Calculated properties

ThPt3 in P63/mmc | GGA-PBEsol | unit cell volume (8 atoms): 146.6 Å³
Hg2BiBr in R3m, No. 160 | PET-MAD-S 1.6 (machine-learned potential) | volume of the conventional unit cell (hexagonal axes): 442.0 Å³ | number of atoms in the cell: 12
CuScAsCl in R3m, No. 160 | PBE+D3(BJ) | cell volume (hexagonal axes, Z = 3): 265.5 Å³
Ag2Mo2O7 in P-1, No. 2 | HSE (remark: doubtful: the cell may not be fully relaxed) | volume of the conventional unit cell: 314.9 Å³ | number of formula units Z: 2
Na4SiO4 in C2/c | r²SCAN | unit cell volume (36 atoms): 461.2 Å³ | volume per atom: 12.81 Å³
BaHfSb2O8 in P-3m1 | MACE-MPA-0+D3(BJ) (machine-learned potential) | unit-cell volume: 215.3 Å³ | number of formula units Z: 1
La4PdPS2 in P2/m | HSE | unit-cell volume (Z = 1): 212.7 Å³
MgAl2SnO6 in P-3m1 | PET-OMat-S+D3(BJ) (machine-learned potential) | cell volume V: 116.0 Å³ | number of formula units Z: 1
TiV5Al2C4 in P3m1, No. 156 | GGA-PBEsol | volume of the conventional unit cell: 131.8 Å³ | number of formula units Z: 1
TiTaC2 in R-3m, No. 166 | GGA-PBEsol | cell volume V (hexagonal axes): 125.6 Å³ | number of atoms in the cell: 12
La3AlC in Pm-3m, No. 221 | GGA-PBE | unit cell volume (5 atoms): 140.8 Å³
LiY5Al3 in P6_3/mcm, No. 193 | r²SCAN | unit cell volume: 464.0 Å³ | number of atoms in the cell: 18 | volume per atom: 25.78 Å³